1. TlBi(AsO₄)₂ in I4̄, no. 82: r²SCAN total magnetic moment 0.00 μB per formula unit
2. Rb₂Cr₄O₁₃ in P2₁/c, no. 14: r²SCAN total magnetic moment 0.00 μB per formula unit